| Formula | Space group | Method | Result |
|---|---|---|---|
| YZr4N6 | Cmcm, #63 | DFT (r2SCAN) | ρλ along the worst axis 102 ×10⁻¹⁶ Ω m² |
| Sc2CuGe2 | P4/mbm, #127 | DFT (r2SCAN) | ρλ along the worst axis 17.7 ×10⁻¹⁶ Ω m² |
| Sr3Au4In2 | C2/m, #12 | DFT (r2SCAN) | ρλ along the worst axis 34.7 ×10⁻¹⁶ Ω m² |
| CaMnRuAs2 | I-4m2, #119 | DFT (r2SCAN) | ρλ along the worst axis 31.4 ×10⁻¹⁶ Ω m² |
| Y3Fe4B4C3 | I4/mmm, #139 | DFT (r2SCAN) | ρλ along the worst axis 209 ×10⁻¹⁶ Ω m² |
| Pd14AuZn | Amm2, #38 | DFT (r2SCAN) | ρλ along the worst axis 14.0 ×10⁻¹⁶ Ω m²; spin polarisation of the current 12 % |
| Y8Rh3Pt2 | Cmmm, #65 | DFT (r2SCAN) | ρλ along the worst axis 21.6 ×10⁻¹⁶ Ω m² |
| V2WGe6 | C222, #21 | DFT (r2SCAN) | ρλ along the worst axis 55.4 ×10⁻¹⁶ Ω m² |